DFT results

crystal	symmetry	system	functional	result
RbSr2Cl5	I4/mcm	-	evGW0 from r2SCAN	least direct gap by evGW0 8.81 eV
Mn6Fe3InGa2	Imm2	-	r²SCAN	net magnetic moment 0.0 μB/atom
NbAlB4	P6/mmm	-	r²SCAN	phonon-limited resistivity at 300 K along the best direction 7.15 μΩ cm; ratio of the highest to the lowest resistivity by direction 1.54; phonon-limited resistivity at 77 K by Ziman's formula in r2SCAN 0.46 μΩ cm; rise of the phonon-limited resistivity with temperature at 300 K in r2SCAN 0.489 % per K; Drude lifetime of the electrons at 300 K in r2SCAN 27.2 fs; plasma energy in r2SCAN 4.71 eV
Co4Be3B	Im-3m	element: B	PBEsol, harmonic	lowest optical phonon at Γ (negative if imaginary) by PBEsol 115 cm⁻¹; highest phonon at Γ without the LO shift by PBEsol 580 cm⁻¹; lowest phonon among the waves that double the cell (negative if imaginary) by PBEsol 140 cm⁻¹; most imaginary phonon (negative, or 0 if there is none) by PBEsol 0 cm⁻¹; top of the phonon spectrum by PBEsol 580 cm⁻¹; mean phonon frequency by PBEsol 362 cm⁻¹
Rb6CdO4	P63mc	-	r²SCAN	volume 22 Å³/atom
NaTlS2	R-3m	-	r²SCAN	net magnetic moment 0.0 μB/atom
Nd2FeAlO6	P21/c	-	r2SCAN+U	formation energy -3.2 eV/atom
CaOs2Si2	I4/mmm	-	GGA-PBE	density 9.20 g/cm³; energy above competing phases -150 meV/atom; cohesive energy 6.08 eV/atom; states at Fermi level 0.49 per eV per atom
LaInTe2	R-3m	-	r2SCAN+rVV10	net magnetic moment 0.0 μB/atom
C (carbon)	I41/amd	neutral lattice vacancy, -1% biaxial strain in the (001) plane, 32-atom supercell	GGA-PBEsol	mean outward shift of the defect site's first shell of neighbours 0.101 Å; largest shift of a host atom 0.102 Å
Mn2AuAl	P4/mmm	-	GGA-PBEsol	net magnetic moment 0.0 μB/atom
PbCl4 (lead(IV) chloride)	P-43m	-	r2SCAN+rVV10	computed least direct gap 1.51 eV